According to hybrid DFT (HSE06), Li3TaO4 (P63mc) has a volume of the unit cell of 179.7 Å³ and a number of atoms in the cell of 16.